K2NaGeF8 (P-1, triclinic)
functional: r²SCAN
field gradient Vzz (K): -2.27 ×10²¹ V/m²
field gradient's asymmetry (K): 0.73
quadrupole coupling size (K): 3.30 MHz
highest NQR line (K): 1.79 MHz
field gradient Vzz (Na): 1.47 ×10²¹ V/m²
field gradient's asymmetry (Na): 0.74

BaSrNi (C2/m, monoclinic)
functional: r²SCAN+rVV10
field gradient Vzz (Ba): -5.27 ×10²¹ V/m²
field gradient's asymmetry (Ba): 0.31
quadrupole coupling size (Ba): 30.1 MHz
highest NQR line (Ba): 15.3 MHz
field gradient Vzz (Sr): 4.62 ×10²¹ V/m²
field gradient's asymmetry (Sr): 0.53

RbNa2Fe3(P2O7)2Cl (C2/c)
functional: r²SCAN+U
field gradient Vzz (Rb): 3.76 ×10²¹ V/m²
field gradient's asymmetry (Rb): 0.36
quadrupole coupling size (Rb): 12.1 MHz
highest NQR line (Rb): 6.20 MHz
field gradient Vzz (Na): -0.83 ×10²¹ V/m²
field gradient's asymmetry (Na): 0.36

Na4SrHg3F12 (Im-3)
functional: r²SCAN
field gradient Vzz (Na): -0.52 ×10²¹ V/m²
field gradient's asymmetry (Na): 0.00
quadrupole coupling size (Na): 1.31 MHz
highest NQR line (Na): 0.655 MHz
field gradient Vzz (Sr): 0.00 ×10²¹ V/m²
field gradient Vzz (F): 8.50 ×10²¹ V/m²